{"formula": "MgC2", "sg": "#136", "case": "(1 1 0) surface, 5.5 Å thick layer", "xc": "HISS", "valence band maximum below the vacuum level [eV]": 7.74}
{"formula": "Cd4ZnS4Te", "sg": "#119", "case": "(1 0 0) surface, 8.3 Å thick layer", "xc": "BEEF-vdW", "valence band maximum below the vacuum level [eV]": 5.39}
{"formula": "K2SrCr2O8", "sg": "#166", "case": "(01-15) surface, O-terminated, with 2 O beneath, from the bulk band edges", "xc": "DFT (r2SCAN)", "valence band maximum below the vacuum level [eV]": 7.20}
{"formula": "Mg2TeSe", "sg": "#8", "case": "(1 1 -3) surface, Mg2TeSe-terminated, with Mg2TeSe beneath, from the bulk band edges", "xc": "hybrid DFT (HSE06)", "valence band maximum below the vacuum level [eV]": 6.26}
{"formula": "InAl3PAs3", "sg": "P3m1", "case": "(11-20) surface, 8.1 Å film", "xc": "HISS", "valence band maximum below the vacuum level [eV]": 6.07}
{"formula": "Pb3SI3Br", "sg": "#11", "case": "(1 0 0) surface, I-terminated, with I and Pb beneath, from the bulk band edges", "xc": "r²SCAN+rVV10", "valence band maximum below the vacuum level [eV]": 6.33}
{"formula": "SrCaYBiO6", "sg": "#2", "case": "(0 1 0) surface, O-terminated, with O and SrO beneath, from the bulk band edges", "xc": "DFT (r2SCAN)", "valence band maximum below the vacuum level [eV]": 6.58}
{"formula": "Ho3CuSiS7", "sg": "#173", "case": "(11-20) surface, terminated by Ho (out of HoS), with Ho, S (out of HoS) and S beneath, from the bulk band edges", "xc": "hybrid DFT (HSE06)", "remark": "4f levels left out", "valence band maximum below the vacuum level [eV]": 4.74}
{"formula": "Mn3(PO4)2", "sg": "#14", "case": "(1 0 -4) surface, O-terminated, with O beneath, from the bulk band edges", "xc": "hybrid DFT (HSE06)", "valence band maximum below the vacuum level [eV]": 7.51}
{"formula": "Rb4CdBr6", "sg": "R-3c", "case": "(10-11) surface, ending in Rb over Br, from the bulk band edges", "xc": "hybrid DFT (HSE06)", "valence band maximum below the vacuum level [eV]": 6.75}
{"formula": "GaO", "sg": "#44", "case": "(0 1 0) surface, Ga-terminated, with 2 O beneath, from the bulk band edges", "xc": "DFT (r2SCAN)", "valence band maximum below the vacuum level [eV]": 6.22}
{"formula": "Sr2ScSbO6", "sg": "#14", "case": "(0 0 1) surface, Sr2O2-terminated, with 2 O beneath, from the bulk band edges", "xc": "hybrid DFT (HSE06)", "valence band maximum below the vacuum level [eV]": 5.16}
{"formula": "TeO2", "sg": "P-1", "case": "(100) surface, ending in TeO over O, from the bulk band edges", "xc": "hybrid DFT (HSE06)", "valence band maximum below the vacuum level [eV]": 6.30}
{"formula": "Sr2AsCl", "sg": "R-3m", "case": "(0001) surface", "xc": "r²SCAN+rVV10", "valence band maximum below the vacuum level [eV]": 3.94}
{"formula": "SrV3O8", "sg": "C2/m", "case": "(100) surface, 8.6 Å film", "xc": "hybrid DFT (HSE06)", "valence band maximum below the vacuum level [eV]": 6.68}
{"formula": "BaMnFeF7", "sg": "#14", "case": "(0 1 0) surface, F-terminated, with F and Mn beneath, from the bulk band edges", "xc": "hybrid DFT (HSE06)", "valence band maximum below the vacuum level [eV]": 7.65}